First-principles data

r²SCAN predicts that NbMnGa (space group P6<sub>3</sub>/mmc) (remark: doubtful) has a softest optical mode frequency at q = 0 (negative if unstable) of 84.02 1/cm.

r²SCAN gives LuLi6Se8 (space group Fm-3m) a formation energy per atom of -0.7 eV/atom.

HSE06 predicts that the (11-20) facet of In<sub>2</sub>AuCoSb<sub>2</sub> (space group R-3m) (6.7 Å film) has a work function φ of 4.4 eV.

PBEsol predicts that Li<sub>2</sub>MoS<sub>4</sub> (space group Fd-3m) has a formation energy per atom of -0.8 eV/atom.

r²SCAN gives Ta<sub>4</sub>GeC<sub>2</sub>N (space group P-6m2) a N_5d(E<sub>F</sub>) of Ta in states/(eV·Ta atom) of 0.44, a N_4s(E<sub>F</sub>) of Ge in states/(eV·Ge atom) of 0.012, a N_4p(E<sub>F</sub>) of Ge in states/(eV·Ge atom) of 0.40, a N_2p(E<sub>F</sub>) of C in states/(eV·C atom) of 0.094 and a N_2p(E<sub>F</sub>) of N in states/(eV·N atom) of 0.11.

HSE06 predicts that the (110) surface of Sc2VO4(AsO4) (space group I-4m2) (ending in 2 O over ScAs, from the bulk band edges) has a surface electron affinity χ of 4.5 eV.

N12 predicts that MgY<sub>2</sub>SnN<sub>4</sub> (space group I-42m) has a m<sub>e</sub>* of 0.27 m₀.

HSE06 gives BaAsF (space group Cmcm) (-2% biaxial strain in the (001) plane) a V/N of 23 Å^3/atom.

HSE06+D3 gives ilmenite-type MgSnO<sub>3</sub> (space group R-3) a V/N of 11 Å^3/atom.

HSE06 predicts that Hg<sub>2</sub>PuF<sub>8</sub> (space group C2) has a theoretical bandgap energy of 3.7 eV.

r²SCAN predicts that the (013) surface of Tl2WO6 (space group P2/c) has a surface IP of 7.2 eV.

r2SCAN + SOC predicts that Ag<sub>2</sub>GeTe<sub>3</sub> (space group Cmc2<sub>1</sub>) (remark: The undoped crystal's own electrons and holes change the coefficient by 10 μV/K or more up to 10¹⁸ per cm³ at 300 K, up to 10¹⁹ at 600 K and up to 10²⁰ at 900 K, and the second set's often at heavier doping and lower temperature too. Those values, of which some even have their sign reversed, hang on the gap, and on giving electrons and holes the same relaxation time. r2SCAN usually makes a gap too narrow. HSE06 gives these bands a gap of 0.44 eV) has an intrinsic Seebeck coefficient at 300 K with DOS scattering of -230 uV/K, an intrinsic Seebeck coefficient at 600 K with DOS scattering of -135 uV/K and an intrinsic Seebeck coefficient at 900 K with DOS scattering of -92 uV/K.

r²SCAN gives FrNaF<sub>2</sub> (space group P4/nmm) a convex hull distance ΔE<sub>hull</sub> of 20 meV atom⁻¹, a crystal density of 5.76 g/cm^3 and a formation energy with SOC of -2.838 eV/atom.

PBEsol predicts that the (110) facet of WIr<sub>2</sub>In (space group P4/mmm) (8.1 Å film) has a work function φ of 4.7 eV.

r2SCAN+U+rVV10 predicts that KSn<sub>2</sub>VCl<sub>8</sub> (space group P-1) has an electron m* (∥ b) of 2.9 m₀ and an effective mass of electrons at an angle of 6° to the crystallographic a axis of 45 m₀.

r2SCAN+rVV10 gives KSb (space group P21/c) an electron density-of-states effective mass of 0.77 m₀, a conduction band effective density of states N<sub>c</sub> at 300 K of 1.7e+19 cm⁻³, an energy difference between the first and second conduction bands of 0.36 eV, an effective mass of a hole (m*<sub>h</sub>) of 2.1 m₀, a density of states effective mass of holes of 3.4 m₀ and an effective valence band density of states (300 K) of 1.5e+20 cm⁻³.

HSE06 predicts that Sc2HfIr2 (space group P-3m1) has a V/N of 20 Å^3/atom.

r²SCAN gives FeRh<sub>2</sub>Pt (space group P4/mmm) a magnitude of the Fe spin magnetic moment with spin-orbit coupling of 3.43 μ_B, a magnitude of the Rh spin magnetic moment with spin-orbit coupling of 0.41 μ_B, a magnitude of the Pt spin magnetic moment with spin-orbit coupling of 0.19 μ_B and a net spin moment μ<sub>S</sub> from a spin-orbit calculation of 4.26 μB per formula unit.

r²SCAN predicts that hexagonal YPO<sub>4</sub> (at 300 K) has a phonon thermal conductivity in the a direction inside one 100 nm grain of 2.5 W/m-K, a b-axis lattice thermal conductivity of a single 100 nm grain of 2.5 W/m-K and a c-axis κ<sub>ph</sub> within one 100 nm crystallite of 4.0 W/m-K.

r²SCAN predicts that Ni<sub>3</sub>Ga<sub>2</sub>Al<sub>2</sub> (space group R-3m) has an absorption cross section per particle volume (C<sub>abs</sub>/V) for a small sphere immersed in water, 400 to 700 nm of 22 μm²/μm³ and an absorption cross section per particle volume (C<sub>abs</sub>/V) for a small sphere immersed in water, 700 to 1350 nm of 5.5 μm²/μm³.

r²SCAN predicts that PdPt<sub>3</sub> (space group I4/mmm) has an imaginary dielectric function ε<sub>2</sub> (interband only) at 3 eV of 11 and an imaginary dielectric function ε<sub>2</sub> (interband only) at 5 eV of 4.4.

r2SCAN+rVV10 gives BaSrNiCu (space group R3m) an absorption cross section per particle volume (C<sub>abs</sub>/V) for a small sphere immersed in water, 400 to 700 nm of 27 μm²/μm³ and an absorption cross section per particle volume (C<sub>abs</sub>/V) for a small sphere immersed in water, 700 to 1350 nm of 9.8 μm²/μm³.

r²SCAN gives PtInF<sub>6</sub> (space group P-1) a VB1–VB2 splitting in the spin channel of the VBM of 0.84 eV.

r²SCAN predicts that Pd<sub>5</sub>Pt<sub>2</sub>Cu (space group I4/mmm) has an unscreened Drude plasma frequency ħω_p of 5.76 eV, a smallest eigenvalue of the unscreened plasma frequency tensor of 5.03 eV, a ħω of the lowest plasmon of 23.64 eV, a LSPR quality factor −ε′/ε″ (λ = 633 nm) of 1.1, a solar absorptance at zero transmittance of 23 % and a light transmittance τ<sub>v</sub> of a 10 nm layer of 22 %.